Q: What does DFT-r2SCAN give for ZnAu2Na2 (space group Immm)?
A: The real relative permittivity (n² − k²) at 633 nm is -14 and the Im(ε) at 633 nm is 7.0.

Task: estimate the DFT-r2SCAN result for Al4AgSr3 (space group Pmmn).
Answer: real relative permittivity (n² − k²) at 633 nm -1.8 and Im(ε) at 633 nm 20